HSE06 hybrid DFT run on GeSi₉ (space group I4̄m2) finished: total magnetic moment = 0.00 μB per formula unit
r2SCAN meta-GGA run on Sc2Co3Si5 (space group P4/mnc) (remark: the magnetic order is undecided) finished: net magnetisation = 0.00 μB per formula unit
r2SCAN meta-GGA run on Sr₂TaO₃(BO₃) (space group Cmcm) finished: magnetic moment = 0.00 μB/formula unit
r2SCAN meta-GGA run on Sr₄Sb₂O (space group I4̄2d) finished: magnetic moment per formula unit = 0.00 μB
r2SCAN meta-GGA run on NiAs-type titanium monoantimonide (space group P6₃/mmc) (remark: the magnetic order is undecided) finished: total spin moment per formula unit = 0.00 μB
r2SCAN meta-GGA run on cubic perovskite potassium calcium fluoride finished: total spin moment per formula unit = 0.00 μB
rev-vdW-DF2 run on HgSb2S (space group R3m) finished: magnetic moment = 0.00 μB per formula unit
r2SCAN meta-GGA run on EuNbB₄ (space group P6/mmm) finished: net moment = 0.00 μB/formula unit
r2SCAN+U run on K2Ag4Cr3O12 (space group C2/m) finished: net magnetic moment = 0.00 μB/formula unit
r2SCAN meta-GGA run on LiWO₂(AsO₄) (space group Pna2₁) finished: M_tot per f.u. = 0.00 μB
r2SCAN meta-GGA run on HfCd (space group P4/mmm) finished: total magnetic moment per formula unit = 0.00 μB
r2SCAN meta-GGA run on Li₄FeNbPo₂O₁₂ (space group P1) finished: net magnetic moment = 0.00 μB/formula unit